MS0 run on Ag₂CaGaGe in #107 finished: cell volume V (Z = 2) = 202.1 Å³